Simulation summary

## Cu2ZnGeS2TeSe (P1)
DFT-r2SCAN results
unit cell volume (Z = 1): 170.3 Å³
volume per atom: 21.28 Å³

## orthorhombic Na2CuTaSe4 (I222, no. 23)
DFT-r2SCAN results
unit cell volume (Z = 2): 497.1 Å³
volume per atom: 31.07 Å³

## cubic KNaSbNbO6 (F-43m, no. 216)
SevenNet-0 (machine-learned potential) results
unit cell volume (Z = 4): 518.2 Å³
volume per atom: 12.95 Å³

## monoclinic Ni3Ti5Cl24 (C2/m, no. 12)
r²SCAN+U+rVV10 results
unit cell volume (64 atoms): 1521 Å³
volume per atom: 23.77 Å³

## RuBiSe (P21/c)
DFT-PBEsol results
unit cell volume (Z = 4): 248.8 Å³
volume per atom: 20.73 Å³

## rhombohedral NiAuCu2 (R3m, no. 160)
BLYP results
unit cell volume (hexagonal axes): 169.6 Å³
number of atoms in the cell: 12

## triclinic C4H6O2S2 (P-1, no. 2)
HSE06+D3 results
unit cell volume (Z = 2): 303.8 Å³
volume per atom: 10.85 Å³

## monoclinic YMg11Pt (C2/m, no. 12)
DFT-r2SCAN results
unit cell volume (Z = 2): 570.4 Å³